Computed values

Formula & Symmetry & Theory & Remark & Magnetic moment [μB per formula unit] \\
\hline
Am4FeOS6 & P63mc & r2SCAN meta-GGA & - & 20.00 \\
Li6OTe2 & Fm-3m & r2SCAN meta-GGA & - & 0.00 \\
CoTa4W5 & P4/mmm & SOGGA11 & another spin order may be lower & 1.28 \\
ZrTaFe3Co & R3m & r2SCAN meta-GGA & doubtful & 0.00 \\
Ba2Ta3O9 & P-3m1 & r2SCAN meta-GGA & - & 0.00 \\
Sr2FeTi2N5 & Immm & r2SCAN meta-GGA & - & 0.00 \\
Co2FeNi6 & P-1 & HSE06 hybrid DFT & another spin order may be lower & 11.52 \\
NaYMnO4 & Pbcm & r2SCAN meta-GGA & the magnetic order is undecided & 3.00 \\
CrF6Mg & R-3 & OFR2 & - & 2.0 \\
CoTi2Zr & Cmcm & r2SCAN meta-GGA & - & 0.00 \\
Br3Sr2 & P63mc & HSEsol & - & 0.00 \\
Cu4KSb2 & R-3m & r2SCAN+rVV10 & - & 0.00 \\
SrAlTaO5 & C2/c & HSE06 hybrid DFT & - & 0.00 \\
LaAlSiS5 & C2/c & r2SCAN+rVV10 & - & 0.00 \\
Ba2CaCs6I12 & R-3 & r2SCAN meta-GGA & - & 0.00 \\
Ag2NbRbS4 & P-1 & r2SCAN+rVV10 & - & 0.00 \\
Cu2Na3O6Os & P-1 & r2SCAN meta-GGA & - & 0.00 \\
rock-salt copper(I) bromide & - & r2SCAN meta-GGA & - & 0.00 \\
Te6ThZr & Pm & r2SCAN+rVV10 & - & 0.00 \\
SrCoSi2 & R-3m & r2SCAN meta-GGA & - & 0.89 \\
strontium uranate & R-3m & DFT (PBE) & - & 0.00 \\
LaYAu2Si2 & P-6m2 & r2SCAN meta-GGA & - & 0.00 \\
Ta3U & Fm-3m & r2SCAN+rVV10 & - & 0.00 \\
Au5FePd6 & Cmmm & r2SCAN meta-GGA & - & 4.54 \\